[derived from harmonic phonons (r2SCAN+U, with PBEsol+U's Born charges)] rhombohedral Li2CuCoO4 (space group R-3m, #166): harmonic volumetric heat capacity at 298 K (r2SCAN+U) = 3.69 MJ/(m³·K)
[derived from harmonic phonons (r2SCAN+U, with PBEsol+U's Born charges)] orthorhombic NaCoF3 (space group Pnma, #62): harmonic volumetric heat capacity at 298 K (r2SCAN+U) = 3.10 MJ/(m³·K)
[derived from harmonic phonons (r2SCAN+U, with PBE+U's Born charges)] ilmenite-type NiMnO3 (space group R-3, #148): harmonic volumetric heat capacity at 298 K (r2SCAN+U) = 3.13 MJ/(m³·K)
[derived from harmonic phonons (r2SCAN+U, with PBEsol+U's Born charges)] monoclinic Li2NiCoO4 (space group P2/c, #13): harmonic volumetric heat capacity at 298 K (r2SCAN+U) = 3.68 MJ/(m³·K)
[derived from harmonic phonons (r2SCAN+U, with PBE+U's Born charges)] NiO (space group Fm-3m): harmonic volumetric heat capacity at 298 K (r2SCAN+U) = 3.65 MJ/(m³·K)